According to r2SCAN+rVV10, orthorhombic NbB(001) with a 1T'-MoTe2(001) overlayer has a work per unit area to separate the interface into two free surfaces of 1.23 J/m2, a shortest interfacial contact distance of 2.69 angstrom and a contact potential difference Φ(film) − Φ(substrate) of 1.30 eV.

According to r2SCAN+rVV10, Pt(001) on a Sc2O3(110) substrate (remark: this method failed a lab check: a work of adhesion's change between two substrates) has a reversible work per unit area to separate the interface into two free surfaces of 1.50 J/m2, a work of adhesion Wad (at most 2γ_metal) of 1.50 J/m2 and a contact angle θ of 113 °.

At the r2SCAN+rVV10 level, cubic RuAl(110) with a cubic Ir(110) overlayer, lattice match 3 shows a work per unit area to separate the interface into two free surfaces of 5.12 J/m2, a shortest interfacial contact distance of 2.41 angstrom and a contact potential difference Φ(film) − Φ(substrate) of 0.509 eV.

At the r2SCAN+rVV10 level, fcc Cu(110) with a hexagonal C(0001) overlayer, lattice match 4 shows a work per unit area to separate the interface into two free surfaces of 0.537 J/m2, a shortest interfacial contact distance of 2.45 angstrom and a contact potential difference Φ(film) − Φ(substrate) of -0.0965 eV.

According to r2SCAN+rVV10, cubic AlP(110) with a bcc Cr(100) overlayer (remark: this method failed a lab check: work of separation) has a work per unit area to separate the interface into two free surfaces of 2.10 J/m2.

At the r2SCAN+rVV10 level, Fm-3m Au(100) on C2/m Y2Si2O7(110) (remark: this method failed a lab check: work of separation) shows a work per unit area to separate the interface into two free surfaces of 0.755 J/m2.

At the r2SCAN+rVV10 level, F-43m CdS(111)A on P63/mmc WS2(0001) shows a work per unit area to separate the interface into two free surfaces of 0.35 J/m2, a shortest interfacial contact distance of 3.19 angstrom and an interface dipole Δ of 0.30 eV.

According to r2SCAN+rVV10, Ruddlesden-Popper Ca3Ti2O7(100) with a cubic CoSi2(110) overlayer (remark: this method failed a lab check: work of separation) has a work per unit area to separate the interface into two free surfaces of 1.08 J/m2.

At the r2SCAN+rVV10 level, monoclinic BiSe2(100) with a tetragonal PbTiO3(100) overlayer shows a work per unit area to separate the interface into two free surfaces of 0.78 J/m2, a shortest interfacial contact distance of 2.24 angstrom and an interface dipole Δ of -0.84 eV.

At the r2SCAN+rVV10 level, Ruddlesden-Popper Ba2ZrS4(001) with a cubic InSb(110) overlayer shows a work per unit area to separate the interface into two free surfaces of 0.314 J/m2, a shortest interfacial contact distance of 2.47 angstrom and an interface dipole Δ of 0.816 eV.

At the r2SCAN+rVV10 level, hexagonal BN(0001) with a tetragonal InGaAs2(100) [zincblende (110)] overlayer shows a work per unit area to separate the interface into two free surfaces of 0.25 J/m2, a shortest interfacial contact distance of 3.41 angstrom and an interface dipole Δ of 0.26 eV.

At the r2SCAN+rVV10 level, Cmc21 BaZnF4(010) on Pbcn MgTe2O5(001) shows a work per unit area to separate the interface into two free surfaces of 0.30 J/m2, a shortest interfacial contact distance of 2.55 angstrom and an interface dipole Δ of 0.23 eV.

At the r2SCAN+rVV10 level, rhombohedral LiCoO2(10-14) with a B2 YAg(100) overlayer (remark: this method failed a lab check: work of separation) shows a work per unit area to separate the interface into two free surfaces of 3.28 J/m2.

According to r2SCAN+rVV10, SiO2(101) (I-42d) with a rhombohedral MgTiO3(0001) overlayer has a work per unit area to separate the interface into two free surfaces of 1.00 J/m2, a shortest interfacial contact distance of 1.61 angstrom and an interface dipole Δ of -1.43 eV.

According to r2SCAN+rVV10, cubic ZnS(100) with a tetragonal Mn3Ga(001) overlayer (remark: this method failed a lab check: work of separation) has a work per unit area to separate the interface into two free surfaces of 1.99 J/m2.

At the r2SCAN+rVV10 level, P63/mmc Ti2GaC(0001) on F-43m BN(100), fit 2 (remark: this method failed a lab check: work of separation) shows a work per unit area to separate the interface into two free surfaces of 5.69 J/m2.

According to r2SCAN+rVV10, P-AuBr(001) with a C40 NbGe2(0001) overlayer (remark: this method failed a lab check: work of separation) has a work per unit area to separate the interface into two free surfaces of 0.47 J/m2.

At the r2SCAN+rVV10 level, R-3m RbSmS2(0001) on P21/m HfSe3(001) shows a work per unit area to separate the interface into two free surfaces of 0.35 J/m2, a shortest interfacial contact distance of 3.43 angstrom and an interface dipole Δ of -3.15 eV.

According to r2SCAN+rVV10, cubic CsBr(110) with an orthorhombic GeSe(001) overlayer has a work per unit area to separate the interface into two free surfaces of 0.22 J/m2, a shortest interfacial contact distance of 3.22 angstrom and an interface dipole Δ of 0.57 eV.

According to r2SCAN+rVV10, C2/c LuNbO4(110) on Pnna BiTaO4(100) has a work per unit area to separate the interface into two free surfaces of 1.42 J/m2, a shortest interfacial contact distance of 2.22 angstrom and an interface dipole Δ of -0.66 eV.

At the r2SCAN+rVV10 level, RuAl(110) on MoC(10−10) (tungsten carbide structure) shows a reversible work per unit area to separate the interface into two free surfaces of 4.84 J/m2, a work of adhesion Wad (at most 2γ_metal) of 4.84 J/m2, a contact angle θ of 37.8 ° and an interface spacing of 1.69 angstrom.

At the r2SCAN+rVV10 level, SiC(110) (F-43m) with an orthorhombic CaTiO3(100) overlayer shows a work per unit area to separate the interface into two free surfaces of 3.08 J/m2, a shortest interfacial contact distance of 1.67 angstrom and an interface dipole Δ of -1.85 eV.

At the r2SCAN+rVV10 level, monoclinic MoO2(100) with an orthorhombic PtGe2(010) overlayer, lattice match 2 shows a work per unit area to separate the interface into two free surfaces of 1.27 J/m2, a shortest interfacial contact distance of 1.85 angstrom and a contact potential difference Φ(film) − Φ(substrate) of 0.478 eV.

According to r2SCAN+rVV10, hexagonal MoSe2(0001) with a hexagonal WC(11-20) overlayer (remark: this method failed a lab check: work of separation) has a work per unit area to separate the interface into two free surfaces of 1.21 J/m2.

According to r2SCAN+rVV10, rhombohedral ZnPtF6(12-32) with a fcc Au(110) overlayer (remark: this method failed a lab check: work of separation) has a work per unit area to separate the interface into two free surfaces of 0.596 J/m2.

At the r2SCAN+rVV10 level, cubic CaO(100) with a cubic SrS(100) overlayer shows a work per unit area to separate the interface into two free surfaces of 0.456 J/m2, a shortest interfacial contact distance of 2.69 angstrom and an interface dipole Δ of 0.485 eV.

At the r2SCAN+rVV10 level, cubic CsBr(110) with an orthorhombic W2C(101) overlayer (remark: this method failed a lab check: work of separation) shows a work per unit area to separate the interface into two free surfaces of 0.78 J/m2.

At the r2SCAN+rVV10 level, Fd-3m YPt2(111) on P3121 AlPO4(0001) (remark: this method failed a lab check: work of separation) shows a work per unit area to separate the interface into two free surfaces of 2.70 J/m2.